First-principles data

When orthorhombic Fe1 N2 [No. 58] is calculated with r2SCAN, the magnetic moment is 0.62 μB per atom.
When Zr4MoBeSi2 [I4/mcm] is calculated with r2SCAN, the magnetic moment is 0.10 μB per atom.
We ran r2SCAN on rhombohedral Os1 Pa2 V3 [No. 166] (remark: the magnetic order is undecided) and found that its magnetic moment is 0.00 μB per atom.
When trigonal Cl3 Mn1 [No. 144] is calculated with r²SCAN+rVV10, the magnetic moment is 1.00 μB per atom.
We ran r²SCAN+rVV10 on CsPbGdS4 [P21] and found that its magnetic moment is 0.00 μB per atom.
When tetragonal O4 Ti3 [No. 139] is calculated with r2SCAN, the magnetic moment is 0.00 μB per atom.
We ran r2SCAN on cubic Ca1 O4 Sc3 [No. 221] and found that its magnetic moment is 0.00 μB per atom.
When RbGaH4 [I41/amd] is calculated with r2SCAN, the magnetic moment is 0.00 μB per atom.
We ran r²SCAN+rVV10 on tetragonal Ni1 Ru1 Sc2 Te2 [No. 122] and found that its magnetic moment is 0.00 μB per atom.
When LiMnSi2O6 [C2/c] is calculated with r²SCAN+U+rVV10, the magnetic moment is 0.00 μB per atom.
We ran LDA on cubic O1 V1 [No. 221] (on the lattice of NbO) and found that its magnetic moment is 0.00 μB per atom.
We ran PBE on rock-salt BaS [Fm-3m] and found that its magnetic moment is 0.00 μB per atom.
When hexagonal B6 Li1 Ti2 [No. 191] is calculated with PBE, the magnetic moment is 0.00 μB per atom.
We ran r²SCAN+rVV10 on cubic Br6 Rb2 Zr1 [No. 225] and found that its magnetic moment is 0.00 μB per atom.
We ran r²SCAN+U on monoclinic Cr1 Mo2 O8 [No. 12] and found that its magnetic moment is 0.00 μB per atom.
When monoclinic Cs3 Gd1 O3 [No. 12] is calculated with r2SCAN, the magnetic moment is 0.00 μB per atom.